DFT results

Calculations on orthorhombic ZnPtY (No. 62) with DFT (r2SCAN) yield a unit cell volume (Z = 4) of 232.6 Å³ and a volume per atom of 19.38 Å³.
With PBE+U, we obtain for orthorhombic VRb2O3 (No. 64) a unit cell volume of 988.8 Å³ and a number of formula units Z of 8.
With r2SCAN+D3(BJ)-ATM, we obtain for monoclinic BiLuO4 (No. 15) a unit cell volume of 303.0 Å³ and a number of formula units Z of 4.
With r2SCAN+rVV10, we obtain for NiC2O4 (P21/c) a unit cell volume (Z = 2) of 133.0 Å³ and a volume per atom of 9.500 Å³.
With PET-OMat-S (machine-learned potential), we obtain for tetragonal CrW8 (No. 139) a unit cell volume (Z = 2) of 282.9 Å³.
With DFT (r2SCAN), we obtain for tetragonal Al2MgSe4 (No. 82) a unit cell volume of 357.0 Å³ and a number of formula units Z of 2.
With DFT-PBE, we obtain for rhombohedral Ga2In3P4As (No. 160) a unit cell volume (hexagonal axes) of 743.5 Å³, a number of formula units Z of 3 and a volume per atom of 24.78 Å³.
With DFT (r2SCAN), we obtain for cubic MnLiSe2 (No. 227) a unit cell volume of 1204 Å³, a number of atoms in the cell of 64 and a volume per atom of 18.82 Å³.
With hybrid DFT (HSE06), we obtain for monoclinic In2Ag2SSe3 (No. 5) a unit cell volume (16 atoms) of 437.6 Å³ and a volume per atom of 27.35 Å³.
With DFT-PBEsol, we obtain for WCr2 (Fmmm) a unit cell volume of 153.1 Å³ and a number of formula units Z of 4.
With PET-OMAD-S (machine-learned potential), we obtain for orthorhombic Ga3Cu12Ge (No. 42) a unit cell volume (Z = 4) of 771.3 Å³ and a volume per atom of 12.05 Å³.
Calculations on Ti6RuPd (Pm-3) with HSE12s yield a unit cell volume (Z = 1) of 125.2 Å³.
With DFT (r2SCAN), we obtain for HfZrPd2Ge2 (Pmn21) a unit cell volume of 203.4 Å³, a number of atoms in the cell of 12 and a volume per atom of 16.95 Å³.
With r2SCAN+U, we obtain for Sr2CrO3 (Immm) a unit cell volume (Z = 2) of 178.1 Å³.
Calculations on tetragonal NiCo2HfGe2 (No. 115) with MACE-MPA-0 (machine-learned potential) yield a unit cell volume (Z = 1) of 84.52 Å³.
With MACE-MPA-0 (machine-learned potential), we obtain for β′-RuNb a unit cell volume of 32.03 Å³ and a number of formula units Z of 1.
Calculations on rhombohedral GdNa3I3Br3 (No. 146) with r2SCAN+rVV10 yield a unit cell volume (hexagonal axes, 30 atoms) of 1016 Å³.
With DFT (r2SCAN), we obtain for trigonal RhCsTeO6 (No. 149) a unit cell volume of 159.7 Å³, a number of formula units Z of 1 and a volume per atom of 17.74 Å³.
With DFT-PBEsol, we obtain for rhombohedral LaAuO2 (No. 166) a unit cell volume (hexagonal axes) of 227.9 Å³, a number of formula units Z of 3 and a volume per atom of 18.99 Å³.
With DFT (LDA), we obtain for trigonal Zn2Cd2SrBa (No. 164) a unit cell volume of 160.0 Å³ and a number of formula units Z of 1.
Calculations on hexagonal AlGa2Sb3 (No. 186) with DFT (r2SCAN) yield a unit cell volume of 348.5 Å³ and a number of formula units Z of 2.
Calculations on monoclinic SnGeO3 (No. 11) with HSE06+D3 yield a unit cell volume of 149.4 Å³ and a number of formula units Z of 2.
Calculations on SrGe2Br6 (C2/m) with r2SCAN+rVV10 yield a unit cell volume (Z = 2) of 570.6 Å³.
With DFT (r2SCAN), we obtain for MgLu3O (Pm-3m) a unit cell volume of 102.8 Å³ and a number of formula units Z of 1.